First-principles data

triclinic MgNiGe$_3$As$_4$ [P$\bar{1}$]
functional: r2SCAN+rVV10
unit-cell volume: 1509 Å³
number of formula units Z: 8
volume per atom: 20.96 Å³

tetragonal LiCuSO$_4$ [I$\bar{4}$]
functional: GGA-PBEsol
cell volume V (14 atoms): 168.5 Å³

Rb2YSbTe4 [P2/m]
functional: optB88-vdW
volume of the unit cell: 302.7 Å³
number of formula units Z: 1

tetragonal PtBi$_2$ [I4/mmm]
functional: GGA-PBEsol
volume of the unit cell (Z = 2): 145.6 Å³

monoclinic Pb$_4$S$_3$Te [Cm]
functional: LDA
remark: doubtful
volume of the conventional unit cell: 529.9 Å³
number of atoms in the cell: 16
volume per atom: 33.12 Å³

C15 ScIr$_2$
functional: r²SCAN
unit-cell volume (Z = 8): 398.5 Å³
volume per atom: 16.60 Å³

monoclinic Sc$_8$Ti$_{10}$N$_{21}$ [C2/m]
functional: r²SCAN
conventional cell volume: 854.1 Å³
number of formula units Z: 2

orthorhombic AgC$_2$N$_3$ [Cmcm]
functional: MACE-MPA-0+D3(BJ) (machine-learned potential)
remark: doubtful: it relaxed to a cell whose proportions differ from the given one's by over 8%
unit cell volume: 367.1 Å³
number of formula units Z: 4